Calculated properties

Calculations on Mn₂Cu₅GeAs₂ in I4/mmm with r2SCAN+rVV10 yield a cell volume (20 atoms) of 273.8 Å³ and a volume per atom of 13.69 Å³.
Calculations on MnIrCoAl in P4/nmm with r2SCAN meta-GGA yield a unit-cell volume (Z = 2) of 103.2 Å³.
Calculations on Hf3TiO8 in P-4m2 with GGA-PBEsol yield a unit cell volume of 126.3 Å³ and a number of formula units Z of 1.
With r2SCAN meta-GGA, we obtain for Rb2Zn2ThSeS4 in Cmc21 a unit cell volume of 1110 Å³, a number of formula units Z of 4 and a volume per atom of 27.75 Å³.
With r2SCAN meta-GGA, we obtain for Ca₄Au₅Ge₃ in Cm a unit cell volume (24 atoms) of 512.9 Å³.
With r2SCAN meta-GGA, we obtain for Na3FeSc2Ir2O9 in P-6m2 a unit cell volume of 192.4 Å³ and a number of formula units Z of 1.
With GGA-PBE, we obtain for L12 Cu₃Al a conventional cell volume (Z = 1) of 50.27 Å³.
Calculations on Cs₄AuSF in I4mm with r2SCAN+rVV10 yield a unit-cell volume of 535.2 Å³ and a number of formula units Z of 2.
With r2SCAN0, we obtain for BeCl2 in I-43m a cell volume (36 atoms) of 931.3 Å³.
With SCAN, we obtain for K₂O₂ in Cmce a conventional cell volume (16 atoms) of 296.8 Å³.
Calculations on Y₂InBiO₇ in Ama2 with GGA-PBEsol yield a unit cell volume of 588.4 Å³, a number of atoms in the cell of 44 and a volume per atom of 13.37 Å³.
Calculations on AsPSe3 in C2/m with PET-OMAD-S+D3(BJ) (machine-learned potential) yield a cell volume V of 404.5 Å³ and a number of formula units Z of 4.
With GGA-PBE, we obtain for InSc₄Al₂N₇ in I4mm a cell volume of 309.0 Å³ and a number of atoms in the cell of 28.
Calculations on Cd2HgF6 in C2/m with GGA-PBEsol yield a unit cell volume of 485.0 Å³, a number of formula units Z of 4 and a volume per atom of 13.47 Å³.
Calculations on Ge₂SbAlSe₅ in P3m1 with rev-vdW-DF2 yield a volume of the conventional unit cell of 210.6 Å³, a number of formula units Z of 1 and a volume per atom of 23.40 Å³.
With GGA-PBEsol, we obtain for 6H-ZnS in P6₃mc a unit cell volume (Z = 6) of 230.4 Å³.
Calculations on Sr4Zn in I4/mmm with DFT-LDA yield a volume of the unit cell of 366.0 Å³ and a number of atoms in the cell of 10.
With GGA-PBE, we obtain for ZrSnO₄ in P4̄m2 a unit cell volume of 70.34 Å³, a number of formula units Z of 1 and a volume per atom of 11.72 Å³.
Calculations on MoPtNi₂ in Pmm2 with r2SCAN meta-GGA yield a cell volume (Z = 1) of 51.77 Å³.
With SevenNet-0 (machine-learned potential), we obtain for PtNiAl2 in Fm-3m a volume of the unit cell (16 atoms) of 214.4 Å³.
Calculations on In₃GaNAs₃ in R3m with BLYP yield a unit cell volume (hexagonal axes) of 651.8 Å³ and a number of formula units Z of 3.
Calculations on Ca₁₁Pd₄Ag₉ in Cmmm with r2SCAN meta-GGA yield a volume of the unit cell (48 atoms) of 1143 Å³.
With r2SCAN+rVV10, we obtain for Cd5Se4S in P3m1 a unit-cell volume of 554.2 Å³, a number of atoms in the cell of 20 and a volume per atom of 27.71 Å³.
With r2SCAN meta-GGA, we obtain for BaBeSn₃ in Pm3̄m a cell volume V (Z = 1) of 136.8 Å³.
With r2SCAN+rVV10, we obtain for (BF₃)(PF₃) in P1 a cell volume (8 atoms) of 117.5 Å³.
Calculations on ordered Si₀.₅Sn₀.₅ in R3̄m with GGA-PBEsol yield a cell volume V (hexagonal axes) of 638.7 Å³ and a number of atoms in the cell of 24.
Calculations on Cs2SeCl6 in Fm-3m with GGA-PBE yield a cell volume (36 atoms) of 1213 Å³.
Calculations on ordered Ga₀.₆Al₀.₄P₀.₆Sb₀.₄ in Imm2 with r2SCAN meta-GGA yield a unit cell volume (20 atoms) of 469.8 Å³.
Calculations on Cd₃MgS₂Se₂ in Cmmm with MACE-MPA-0 (machine-learned potential) yield a unit cell volume of 347.0 Å³ and a number of formula units Z of 2.
Calculations on LuY2PtC in Cmcm with r2SCAN meta-GGA yield a unit cell volume (20 atoms) of 422.4 Å³ and a volume per atom of 21.12 Å³.
Calculations on MgLu2TiO6 in R-3 with HSE06 hybrid DFT yield a cell volume (hexagonal axes) of 343.3 Å³ and a number of atoms in the cell of 30.
Calculations on Cs₆B₂SO₅ in Pm with GGA-PBEsol yield a unit-cell volume (Z = 1) of 451.8 Å³.